CsC2O2 [C2/m], ε_[010] = +2.4%, uniaxial by r²SCAN → longest distance from Cs to its first shell of neighbours 3.170 Å, mean transverse strain -1.101 %